Calculated properties

- Zn2Al in P-3m1: DFT (r2SCAN) plasma frequency 9.44 eV, rms Fermi velocity 14.1 ×10⁵ m/s, resistivity times mean free path 8.21 ×10⁻¹⁶ Ω m², lowest plasma frequency 9.28 eV, highest plasma frequency 9.74 eV, resistivity times mean free path along best axis 7.83 ×10⁻¹⁶ Ω m²
- ordered GeTe0.5Se0.5 in R3m: r2SCAN+rVV10 field gradient Vzz (Te) -4.16 ×10²¹ V/m², field gradient's asymmetry (Te) 0.00, field gradient Vzz (Se) -10.1 ×10²¹ V/m², field gradient's asymmetry (Se) 0.00
- NaAg2GaCl6 (sodium silver gallium chloride) in R3: DFT (LDA) (remark: doubtful: it includes the strain energy of another functional's geometry) formation energy -1.15 eV per atom
- Ir-In-Ga compound IrInGa in Pnma: DFT (r2SCAN) field gradient Vzz (In) -5.03 ×10²¹ V/m², field gradient's asymmetry (In) 0.44, quadrupole coupling size (In) 93.9 MHz, highest NQR line (In) 15.4 MHz, field gradient Vzz (Ga) -4.90 ×10²¹ V/m², field gradient's asymmetry (Ga) 0.40
- CuAl0.5Fe0.5S2 in I-42d, random alloy: DFT (r2SCAN) mixing energy 7.7 meV/atom, interaction parameter 0.124 eV per shared site, net spin moment 0.00 μB/atom, density 3.84 g/cm³, volume above Vegard's law 0.4 %
- SrLa3Ge8 (strontium lanthanum germanide) in P-4m2: DFT (r2SCAN) interband ε2 (3 eV) 14, interband ε2 (5 eV) 8.7
- C13H10O4S2 in P21/m: r2SCAN+rVV10 shifted to the HSE06 gap theoretical onset above band gap 0.00 eV, onset of direct absorption at 10 per μm 3.15 eV, direct absorption at 589 nm 0.00 per μm, efficiency of an ideal solar cell 0.5 μm thick by direct absorption 3.9 %
- Al5O3N3 in Pmm2, n-type carriers: HSE06 with spin–orbit coupling highest power factor over relaxation time (with a coefficient of at least 100 microvolt per K, 300 K) 3.7 ×10¹⁰ W/(m K² s), highest power factor over relaxation time (with a coefficient of at least 100 microvolt per K, 600 K) 16 ×10¹⁰ W/(m K² s), highest power factor over relaxation time (with a coefficient of at least 100 microvolt per K, 900 K) 38 ×10¹⁰ W/(m K² s)
- lead(II) sulfite in Pnma: hybrid DFT (HSE06) theoretical least direct gap 4.97 eV, theoretical band gap with spin-orbit coupling 4.37 eV, theoretical least direct gap with spin-orbit coupling 4.37 eV
- LaPdSi3 (lanthanum palladium silicide) in P2/m: DFT (r2SCAN) unscreened plasma energy of free electrons 3.60 eV, least unscreened plasma energy over polarisations 2.35 eV, lowest plasmon 14.80 eV, sunlight absorbed by an opaque piece 47 %, daylight through a 10 nm film 26 %, width of hyperbolic range 0.00 eV
- Y3Sb5O12 in I-43m, (211) facet: DFT (r2SCAN) (remark: may be polar) surface energy 0.93 J/m²
- MoO3(100) (molybdite structure) with a Pt3Sn(111) overlayer: r2SCAN+rVV10 spacing 2.15 Å
- Ba2GaSnS5 in Cmc21: r2SCAN+rVV10 elastic constant (C44) 17.2 GPa, elastic constant (C55) 38.7 GPa, elastic constant (C66) 32.3 GPa
- K2ZnSe2 in Ibam: r2SCAN0+SOC volume 29.3 Å³ per atom
- Ba4Cu3Ga in Pmm2: DFT (r2SCAN) resistivity times mean free path along worst axis 43.2 ×10⁻¹⁶ Ω m²
- Mg-Ag-In compound MgAg6In in P4/mmm: DFT (r2SCAN) mean interband ε2 from 800 to 2500 nm 24